## MgInGaSiO6 (R3)
r²SCAN results
cell volume (hexagonal axes, 30 atoms): 296.3 Å³

## HgGa2Se2 (R-3m)
r²SCAN results
cell volume (hexagonal axes, 15 atoms): 415.2 Å³

## GdPtPdAs2 (P4/nmm, #129)
PBE+U results
cell volume (Z = 2): 194.7 Å³

## La2MgNi3Sb4 (P-4m2, #115)
r²SCAN results
cell volume (10 atoms): 216.1 Å³
volume per atom: 21.61 Å³

## Cd4STe3 (P3m1, #156)
PET-OMat-S (machine-learned potential) results
cell volume: 269.3 Å³
number of formula units Z: 1
volume per atom: 33.67 Å³

## K2PtTe (Cmcm, #63)
r2SCAN+rVV10 results
cell volume: 474.7 Å³
number of atoms in the cell: 16
volume per atom: 29.67 Å³

## Co2ZnC (Fm-3m, #225)
PBE results
cell volume: 157.5 Å³
number of atoms in the cell: 16
volume per atom: 9.842 Å³

## RbKMg2H6 (P4/mmm, #123)
r²SCAN results
cell volume (10 atoms): 132.5 Å³

## Cd2HgZnS4 (I-42m)
PBEsol results
cell volume (16 atoms): 374.7 Å³
volume per atom: 23.42 Å³

## LaNiRhGa2 (P4/nmm, #129)
r²SCAN results
cell volume: 179.4 Å³
number of formula units Z: 2
volume per atom: 17.94 Å³

## Ta2MoFe (Fm-3m, #225)
PBEsol results
cell volume: 240.7 Å³
number of atoms in the cell: 16

## K2TlLaBr6 (R3)
r2SCAN+rVV10 results
cell volume (hexagonal axes): 1172 Å³
number of formula units Z: 3